Simulation summary

crystal & symmetry & method & superconducting transition temperature for μ* = 0.10 [K] & superconducting transition temperature for μ* = 0.16 [K] \\
\hline
BeTi & Pm$\bar{3}$m & r²SCAN & 0.00 & 0.00 \\
ZrAl4C4 & P-3m1 & r²SCAN & 0.00 & 0.00 \\